Formula & Space group & Theory & Result \\
\hline
La$_{2}$NiRh$_{3}$Sn$_{4}$ & P$\bar{4}$m2, #115 & DFT (r2SCAN) & Ni quadrupolar coupling constant C$_{Q}$ (absolute value) 4.46 MHz; highest-frequency Ni NQR line 2.23 MHz \\
TaIrZn$_{2}$ & Pmmn, #59 & DFT (r2SCAN) & Zn quadrupolar coupling constant C$_{Q}$ (absolute value) 19.7 MHz; highest-frequency Zn NQR line 5.59 MHz \\
Ba$_{2}$UMg$_{2}$As$_{4}$ & C2/m, #12 & r2SCAN+rVV10 & Mg quadrupolar coupling constant C$_{Q}$ (absolute value) 3.53 MHz; highest-frequency Mg NQR line 1.04 MHz \\
CuMoO$_{3}$F$_{2}$ & P2$_{1}$/m, #11 & r2SCAN+U & Mo quadrupolar coupling constant C$_{Q}$ (absolute value) 3.66 MHz; highest-frequency Mo NQR line 1.01 MHz; F-site V$_{zz}$ 9.65 ×10²¹ V/m²; (V$_{xx}$ − V$_{yy}$)/V$_{zz}$ at the F site 0.68 \\
Sr2Pt4CuP3 & P-4m2 & DFT (r2SCAN) & Cu quadrupolar coupling constant C$_{Q}$ (absolute value) 8.10 MHz; highest-frequency Cu NQR line 4.05 MHz \\
Sr$_{2}$CoInO$_{5}$ & Cmc2$_{1}$, #36 & r2SCAN+U & In quadrupolar coupling constant C$_{Q}$ (absolute value) 101 MHz; highest-frequency In NQR line 16.1 MHz \\
manganese bismuth selenide & C2/m, #12 & r2SCAN+rVV10 & Mn quadrupolar coupling constant C$_{Q}$ (absolute value) 12.0 MHz; highest-frequency Mn NQR line 3.32 MHz \\
Sc2Ni2Cu & P4/mbm & DFT (r2SCAN) & Ni quadrupolar coupling constant C$_{Q}$ (absolute value) 22.2 MHz; highest-frequency Ni NQR line 11.2 MHz; Cu-site V$_{zz}$ 5.19 ×10²¹ V/m²; (V$_{xx}$ − V$_{yy}$)/V$_{zz}$ at the Cu site 0.00; Cu quadrupolar coupling constant C$_{Q}$ (absolute value) 27.6 MHz; highest-frequency Cu NQR line 13.8 MHz \\
HfTa$_{2}$N & P4/nmm, #129 & DFT (r2SCAN) & N quadrupolar coupling constant C$_{Q}$ (absolute value) 1.14 MHz; highest-frequency N NQR line 0.854 MHz \\
CaCuN & Cmcm & DFT (r2SCAN) & Cu quadrupolar coupling constant C$_{Q}$ (absolute value) 57.6 MHz; highest-frequency Cu NQR line 28.8 MHz; N-site V$_{zz}$ -3.01 ×10²¹ V/m²; (V$_{xx}$ − V$_{yy}$)/V$_{zz}$ at the N site 0.20; N quadrupolar coupling constant C$_{Q}$ (absolute value) 1.49 MHz; highest-frequency N NQR line 1.19 MHz \\
Sc$_{4}$Ni$_{2}$PdZn & R$\bar{3}$m, #166 & DFT (r2SCAN) & Pd quadrupolar coupling constant C$_{Q}$ (absolute value) 7.37 MHz; highest-frequency Pd NQR line 2.21 MHz; Zn-site V$_{zz}$ -0.21 ×10²¹ V/m²; (V$_{xx}$ − V$_{yy}$)/V$_{zz}$ at the Zn site 0.00; Zn quadrupolar coupling constant C$_{Q}$ (absolute value) 0.614 MHz; highest-frequency Zn NQR line 0.184 MHz \\
BaScZn4 & P6/mmm & DFT (r2SCAN) & Sc quadrupolar coupling constant C$_{Q}$ (absolute value) 6.38 MHz; highest-frequency Sc NQR line 1.37 MHz; Zn-site V$_{zz}$ 5.65 ×10²¹ V/m²; (V$_{xx}$ − V$_{yy}$)/V$_{zz}$ at the Zn site 0.00; Zn quadrupolar coupling constant C$_{Q}$ (absolute value) 16.7 MHz; highest-frequency Zn NQR line 5.00 MHz \\
ScCo2Ga3 & Cmcm & DFT (r2SCAN) & Co quadrupolar coupling constant C$_{Q}$ (absolute value) 23.5 MHz; highest-frequency Co NQR line 4.92 MHz \\
SrTiO3 & Imma & DFT (r2SCAN) & Ti quadrupolar coupling constant C$_{Q}$ (absolute value) 0.530 MHz; highest-frequency Ti NQR line 0.113 MHz \\
Cs$_{2}$V$_{3}$MoF$_{12}$ & R$\bar{3}$m, #166 & r2SCAN+U & V quadrupolar coupling constant C$_{Q}$ (absolute value) 1.72 MHz; highest-frequency V NQR line 0.350 MHz; Mo-site V$_{zz}$ 2.69 ×10²¹ V/m²; (V$_{xx}$ − V$_{yy}$)/V$_{zz}$ at the Mo site 0.00; Mo quadrupolar coupling constant C$_{Q}$ (absolute value) 1.43 MHz; highest-frequency Mo NQR line 0.429 MHz \\
Hf$_{2}$Ge & I4/mcm, #140 & DFT (r2SCAN) & Ge quadrupolar coupling constant C$_{Q}$ (absolute value) 59.6 MHz; highest-frequency Ge NQR line 9.93 MHz \\
Li$_{2}$HgO$_{2}$ & I4/mmm, #139 & DFT (r2SCAN) & O quadrupolar coupling constant C$_{Q}$ (absolute value) 9.11 MHz; highest-frequency O NQR line 2.73 MHz \\
CsAlTe$_{3}$ & P2$_{1}$/c, #14 & r2SCAN+rVV10 & Al quadrupolar coupling constant C$_{Q}$ (absolute value) 2.24 MHz; highest-frequency Al NQR line 0.598 MHz \\
Ba$_{2}$CaCl$_{6}$ & Immm, #71 & r2SCAN+rVV10 & Ca quadrupolar coupling constant C$_{Q}$ (absolute value) 0.576 MHz; highest-frequency Ca NQR line 0.119 MHz \\
Lu2MnO2Se2 & P-4m2 & DFT (r2SCAN) & Mn quadrupolar coupling constant C$_{Q}$ (absolute value) 16.1 MHz; highest-frequency Mn NQR line 4.83 MHz; Se-site V$_{zz}$ 7.68 ×10²¹ V/m²; (V$_{xx}$ − V$_{yy}$)/V$_{zz}$ at the Se site 0.74 \\
Sr$_{2}$EuTl$_{3}$ & P4/mmm, #123 & DFT (r2SCAN) & Eu quadrupolar coupling constant C$_{Q}$ (absolute value) 32.8 MHz; highest-frequency Eu NQR line 9.83 MHz \\
RbNaTiF$_{6}$ & P312, #149 & DFT (r2SCAN) & Na quadrupolar coupling constant C$_{Q}$ (absolute value) 1.74 MHz; highest-frequency Na NQR line 0.870 MHz; Ti-site V$_{zz}$ 0.28 ×10²¹ V/m²; (V$_{xx}$ − V$_{yy}$)/V$_{zz}$ at the Ti site 0.00; Ti quadrupolar coupling constant C$_{Q}$ (absolute value) 1.67 MHz; highest-frequency Ti NQR line 0.359 MHz \\
Sc$_{12}$Ni$_{6}$Cu & Im$\bar{3}$, #204 & DFT (r2SCAN) & Ni quadrupolar coupling constant C$_{Q}$ (absolute value) 26.7 MHz; highest-frequency Ni NQR line 14.9 MHz; Cu-site V$_{zz}$ 0.00 ×10²¹ V/m² \\
Rb$_{2}$NaTlAs$_{2}$ & Ibam, #72 & r2SCAN+rVV10 & Na quadrupolar coupling constant C$_{Q}$ (absolute value) 1.71 MHz; highest-frequency Na NQR line 0.870 MHz; Tl-site V$_{zz}$ 3.92 ×10²¹ V/m²; (V$_{xx}$ − V$_{yy}$)/V$_{zz}$ at the Tl site 0.39; As-site V$_{zz}$ -19.4 ×10²¹ V/m²; (V$_{xx}$ − V$_{yy}$)/V$_{zz}$ at the As site 0.02 \\
ZrTaO$_{4}$ & P2$_{1}$/c, #14 & DFT (r2SCAN) & Ta quadrupolar coupling constant C$_{Q}$ (absolute value) 602 MHz; highest-frequency Ta NQR line 115 MHz \\
Sr$_{3}$NiInO$_{6}$ & C2/c, #15 & r2SCAN+U & In quadrupolar coupling constant C$_{Q}$ (absolute value) 222 MHz; highest-frequency In NQR line 36.9 MHz \\
BaLaPd$_{2}$In$_{4}$ & Amm2, #38 & DFT (r2SCAN) & La quadrupolar coupling constant C$_{Q}$ (absolute value) 62.6 MHz; highest-frequency La NQR line 13.2 MHz \\
Ca$_{2}$BrClF$_{2}$ & P4mm, #99 & r2SCAN+rVV10 & Cl quadrupolar coupling constant C$_{Q}$ (absolute value) 8.72 MHz; highest-frequency Cl NQR line 4.36 MHz; F-site V$_{zz}$ 0.65 ×10²¹ V/m²; (V$_{xx}$ − V$_{yy}$)/V$_{zz}$ at the F site 0.63 \\
Sr2PdAlO6 & I4/m & DFT (r2SCAN) & Al quadrupolar coupling constant C$_{Q}$ (absolute value) 1.28 MHz; highest-frequency Al NQR line 0.383 MHz \\
Ni$_{6}$CuZn$_{2}$ & C2/m, #12 & DFT (r2SCAN) & Zn quadrupolar coupling constant C$_{Q}$ (absolute value) 2.30 MHz; highest-frequency Zn NQR line 0.689 MHz \\
MgCu$_{3}$Zn$_{3}$ & P6$_{3}$/m, #176 & DFT (r2SCAN) & Cu quadrupolar coupling constant C$_{Q}$ (absolute value) 8.21 MHz; highest-frequency Cu NQR line 4.27 MHz; Zn-site V$_{zz}$ 0.69 ×10²¹ V/m²; (V$_{xx}$ − V$_{yy}$)/V$_{zz}$ at the Zn site 0.87; Zn quadrupolar coupling constant C$_{Q}$ (absolute value) 2.02 MHz; highest-frequency Zn NQR line 0.547 MHz \\
Ag$_{2}$ZrSe$_{2}$S & C2/m, #12 & DFT (r2SCAN) & S quadrupolar coupling constant C$_{Q}$ (absolute value) 7.91 MHz; highest-frequency S NQR line 3.98 MHz \\